We ran r²SCAN on LiGe2 (space group Cmcm, No. 63) and found that its unit cell volume (12 atoms) is 204.7 Å³. When monoclinic nickel diphosphide is calculated with r²SCAN, the unit cell volume (Z = 4) is 176.3 Å³. We ran r²SCAN on CuPSe (space group Pnma) and found that its unit cell volume (12 atoms) is 232.0 Å³ and its volume per atom is 19.33 Å³. We ran r2SCAN-L on Y3TiN4 (space group Cmmm) and found that its volume of the conventional unit cell is 210.2 Å³ and its number of formula units Z is 2. We ran MACE-MPA-0 (machine-learned potential) on TiPt4Cu (space group F-43m, No. 216) and found that its volume of the unit cell is 394.1 Å³, its number of formula units Z is 4 and its volume per atom is 16.42 Å³. We ran r2SCAN+rVV10 on InMo3Re3Te6Se2 (space group R3, No. 146) and found that its cell volume (hexagonal axes, Z = 3) is 1082 Å³ and its volume per atom is 24.04 Å³. When Heusler Ru2MnSi (space group Fm-3m) is calculated with GGA-PBEsol, the cell volume V is 199.7 Å³, the number of atoms in the cell is 16 and the volume per atom is 12.48 Å³. We ran HISS on hexagonal C40 titanium disilicide and found that its unit cell volume is 123.1 Å³ and its number of atoms in the cell is 9. We ran HSE06 on Ca2RhPt3 (space group R-3m, No. 166) and found that its cell volume (hexagonal axes) is 330.0 Å³ and its number of formula units Z is 3. We ran r²SCAN on Cs3BaInSn3 (space group C2/c, No. 15) and found that its conventional cell volume (64 atoms) is 2800 Å³. When ZrTa2C2 (space group R-3m, No. 166) is calculated with r²SCAN, the cell volume V (hexagonal axes) is 202.7 Å³ and the number of atoms in the cell is 15. We ran GAM on NbCr4Mo5 (space group P4/mmm, No. 123) and found that its unit-cell volume (10 atoms) is 143.3 Å³ and its volume per atom is 14.33 Å³. When S (sulfur) (space group C2/m, No. 12) is calculated with PET-OMat-S (machine-learned potential), the unit cell volume (6 atoms) is 110.6 Å³ and the volume per atom is 18.44 Å³. When Al2O3 (alumina) (space group Cmc2_1, No. 36) is calculated with r²SCAN, the unit cell volume is 262.7 Å³, the number of formula units Z is 4 and the volume per atom is 13.14 Å³. We ran SevenNet-0 (machine-learned potential) on W3CrFe8 (space group P3m1, No. 156) and found that its unit-cell volume (Z = 1) is 144.2 Å³ and its volume per atom is 12.02 Å³. When PbSnSSe (space group P2/m) is calculated with r²SCAN, the unit cell volume is 216.0 Å³ and the number of atoms in the cell is 8. When ω-zirconium is calculated with SevenNet-l3i5 (machine-learned potential), the unit cell volume (3 atoms) is 68.77 Å³. We ran HSE06 on TiPd5 (space group Cmmm, No. 65) and found that its conventional cell volume (Z = 2) is 177.7 Å³. We ran GGA-PBE on Sn2Si3Ge (space group Cm, No. 8) and found that its conventional cell volume (Z = 2) is 307.3 Å³. When Ti2SiO6 (space group P-31m, No. 162) is calculated with HSE06, the volume of the conventional unit cell is 81.82 Å³ and the number of atoms in the cell is 9. When Na2TiF6 (sodium hexafluorotitanate) (space group P-62m, No. 189) is calculated with PET-MAD-S 1.6 (machine-learned potential), the cell volume V (9 atoms) is 92.15 Å³ and the volume per atom is 10.24 Å³. We ran PET-OMAD-S (machine-learned potential) on NiCu2In (space group P4/mmm, No. 123) and found that its volume of the conventional unit cell is 52.72 Å³ and its number of atoms in the cell is 4. We ran PET-OMAD-S (machine-learned potential) on BeMg3S2Se2 (space group R3m, No. 160) and found that its volume of the unit cell (hexagonal axes, Z = 3) is 527.4 Å³. We ran r²SCAN on AgSbS2 (silver antimony sulfide) (space group Pnma, No. 62) and found that its unit cell volume (Z = 4) is 363.0 Å³. When NaOH (sodium hydroxide) (space group R3m, No. 160) is calculated with r²SCAN, the unit cell volume (hexagonal axes, Z = 3) is 87.28 Å³ and the volume per atom is 9.697 Å³. When CsRbSnI6 (space group F-43m, No. 216) is calculated with GGA-PBEsol, the unit-cell volume (Z = 4) is 1525 Å³ and the volume per atom is 42.36 Å³. We ran r²SCAN on NaHF(BF4) (space group Cc, No. 9) and found that its cell volume V (Z = 4) is 374.1 Å³. When Tl2AgCdBr5 (space group Cmc21) is calculated with r2SCAN+rVV10, the unit cell volume is 1072 Å³ and the number of atoms in the cell is 36. When Sr3Fe3O8 (space group Cm, No. 8) is calculated with r2SCAN+U+rVV10, the cell volume is 349.7 Å³, the number of atoms in the cell is 28 and the volume per atom is 12.49 Å³. We ran r²SCAN on Cs2LiVI6 (space group P-3m1) and found that its unit cell volume is 401.9 Å³ and its number of atoms in the cell is 10. We ran rVV10 on RhPdZnAl (space group P4mm) and found that its volume of the unit cell (Z = 1) is 57.17 Å³ and its volume per atom is 14.29 Å³. When CsThMo2O8Cl (space group P2_1/c, No. 14) is calculated with r²SCAN, the conventional cell volume is 1006 Å³ and the number of formula units Z is 4.